{"formula": "ZrMoMn", "sg": "Imma, #74", "xc": "DFT (r2SCAN)", "unit cell volume [Å³]": 203.3, "number of atoms in the cell": 12}
{"formula": "MgCd2ZnSe4", "sg": "I-4", "xc": "r2SCANh", "volume of the conventional unit cell [Å³]": 423.4, "number of formula units Z": 2}